Within optB88-vdW, LiRuAs (No. 189) is found to have a unit cell volume of 131.2 Å³ and a number of formula units Z of 3.
MgHg4Se2Te3 (No. 119) was studied in DFT (PBEsol), where its unit cell volume equals 639.3 Å³, its number of formula units Z equals 2 and its volume per atom equals 31.97 Å³.